Calculations on InAl2BN4 (P-42m) with PBEsol on HSE06 bands with spin–orbit coupling yield a hole mobility at 300 K (in the basal plane) of 118.2 cm²/(V s), a hole mobility at 300 K (along c) of 348.6 cm²/(V s), a hole mobility at 300 K (along the stress) of 348.6 cm²/(V s) and a hole mobility at 300 K (across the stress, on average) of 118.2 cm²/(V s).